1. Sr3RhO5 (No. 15): r2SCAN crystal density 5.69 g/cc, decomposition energy (negative if stable) 13 meV per atom, atomization energy per atom 5.16 eV per atom, DOS at E_F 0.14 per eV per atom
2. Hf2Co2Si (Cmmm): r2SCAN average volume per atom 15.6 Å³ per atom
3. MoAg2 (R-3m): r2SCAN crystal density 10.44 g/cc, average nearest-neighbor distance ⟨d_NN⟩ 2.784 Å, a-axis lattice constant 2.784 Å, lattice constant c 22.15 Å, mean distance between the silver site and the 12 closest atoms 2.863 Å
4. CoPt2Ni2Si4(11-20) (No. 156), film thickness 7.8 Å: LDA density of states within about 0.2 eV of the Fermi energy 0.657 states/eV per atom
5. FeCoGa(001) (No. 107), terminated by half a plane of Ga over Fe and, on the other side, terminated by half a plane of Ga over Co: r2SCAN average surface energy 1.82 J m⁻², directionally averaged mean tensile surface stress f 1.9 N/m
6. TlBa2Cu2CmO7 (No. 25): r2SCAN+U ΔE_f -2.07 eV per atom
7. LiNbO3 (No. 38): r2SCAN E_hull 81 meV per atom, atomization energy per atom 6.02 eV per atom, crystal density 4.10 g/cc [experiment: LiNbO3 (R3c): density = 4700 kg/m³, or 4.7 g/cm³ (single crystal, trigonal 3m)]
8. Hf4SiC2As (No. 187): r2SCAN perceptual lightness L* 75, CIE a* 3, b* 2, CIELAB chroma C* 4
9. Sr2Pd4AgSb3 (P-4m2): r2SCAN Sr 4d projected DOS at the Fermi level (states/eV per Sr atom) 0.38, Pd 4d projected DOS at the Fermi level (states/eV per Pd atom) 0.32, Ag 4d projected DOS at the Fermi level (states/eV per Ag atom) 0.052, Sb 5s projected DOS at the Fermi level (states/eV per Sb atom) 0.044, Sb 5p projected DOS at the Fermi level (states/eV per Sb atom) 0.57
10. Ag2SnTeS2(010) (No. 36), terminated by 2 Ag over 2 S: r2SCAN+rVV10 γ_surf 0.36 J m⁻²
11. Bi(0001) on an anatase-structured TiO2(001) substrate: r2SCAN+rVV10 (remark: this method failed a lab check: a work of adhesion's change between two substrates) ideal work of separation (W_sep) 0.39 J m⁻², effective work of adhesion min(W_sep, 2γ_metal) 0.39 J m⁻²
12. La2Zr3Sn4 (No. 14): r2SCAN avg. Bader vol. (La) 24.2 Å^3, avg. Bader vol. (Zr) 18.8 Å^3, avg. Bader vol. (Sn) 33.4 Å^3
13. LaBiS3 (No. 11): r2SCAN+SOC VB spin splitting 0.00 meV, valence-band spin-splitting constant 0.00 eV Å, conduction-band spin splitting 0.00 meV, spin-splitting parameter α of the conduction band 0.00 eV Å
14. BaPtCd2(010) (No. 63), terminated by Ba over 2 Cd: r2SCAN workfunction 2.23 eV
15. Ho2YbSe4 (No. 62): r2SCAN+rVV10 n(Ho 5d) per atom summed over filled states 1.8, n(Yb 5d) per atom summed over filled states 1.6, n(Yb 4f) per atom summed over filled states 13.8, n(Se 4p) per atom summed over filled states 4.7, Se 4p-band center vs. E_F (occupied states) -3.83 eV
16. CsMgPuF6 (Imma): r2SCAN+U magnitude of the spin contribution to the plutonium magnetic moment in the presence of SOC 4.27 μ_B, net spin moment with SOC 4.86 μB per formula unit
17. Ba3In2O6(001) on top of orthorhombic BaTiO3(010), lattice match 2: r2SCAN+rVV10 separation work 0.723 J m⁻², minimum atom–atom distance between film and substrate 2.64 Å, interfacial dipole -0.511 eV
18. KTlSnSe2 (No. 12): r2SCAN+rVV10 calculated min. direct gap (incl. SOC) 1.26 eV
19. ZrRhNiIn (No. 216), neutral point defect Va_Zr, cell size N_atoms = 32: HSEsol density of states within about 0.4 eV of the Fermi energy 0.603 states/eV per atom
20. C6H7BrClN (No. 29): r2SCAN+rVV10 ΔE_f -0.18 eV per atom
21. Ca3AgIn2 (No. 123): r2SCAN (remark: doubtful) density of states within about 0.2 eV of the Fermi energy 0.479 states/eV per atom
22. BaAl(BO3)F2 (P63/m), electrons: r2SCAN+SOC peak thermoelectric power factor per relaxation time at 300 K 9.3 ×10¹⁰ W/(m K² s), peak thermoelectric power factor per relaxation time at 600 K 27 ×10¹⁰ W/(m K² s), peak thermoelectric power factor per relaxation time at 900 K 41 ×10¹⁰ W/(m K² s)
23. Pd2PtBi4 (C2/m): r2SCAN+rVV10 average Bader charge of Pd -0.47 e, average Bader charge of Pt -0.79 e, average Bader charge of Bi 0.43 e
24. K2CaI2Br2 (No. 71): r2SCAN+rVV10 E_hull 50 meV per atom, atomization energy per atom 3.33 eV per atom, crystal density 3.48 g/cc, ΔH_f (incl. SOC) -1.902 eV per atom